[DFT-r2SCAN] Zn5SeS4 [No. 119], at 600 kelvin: phonon thermal conductivity along the a axis = 8.4 W m-1 K-1, phonon thermal conductivity along b = 8.4 W m-1 K-1, lattice thermal conductivity along the c axis = 6.6 W m-1 K-1
[r2SCAN+rVV10] orpiment (As2S3), at 300 kelvin: phonon thermal conductivity along the a axis = 3.0 W m-1 K-1, phonon thermal conductivity along b = 0.96 W m-1 K-1, lattice thermal conductivity along the c axis = 6.0 W m-1 K-1; vs measured: As2S3 (amorphous): thermal conductivity = 0.167 W/(m K) (313 K), thermal conductivity = 0.1674 W/(m K) (298 K)
[r2SCAN+U] NiCa4O6 [No. 167], at 600 kelvin: lattice heat conductivity = 2.9 W m-1 K-1, κL (isotopically pure) = 2.9 W m-1 K-1, lattice thermal conductivity at a grain size of 100 nm = 2.6 W m-1 K-1, thermal diffusivity of the lattice = 0.90 mm²/s, ρc_v = 3.24 MJ/(m³ K), heat-capacity-weighted anharmonic linewidth-to-frequency ratio in percent = 3.6
[r2SCAN+rVV10] HfNBr [No. 59], at 300 kelvin: lattice heat conductivity = 9.3 W m-1 K-1, κL (isotopically pure) = 9.4 W m-1 K-1, lattice thermal conductivity at a grain size of 100 nm = 6.3 W m-1 K-1, thermal diffusivity of the lattice = 5.7 mm²/s, ρc_v = 1.63 MJ/(m³ K), heat-capacity-weighted anharmonic linewidth-to-frequency ratio in percent = 1.4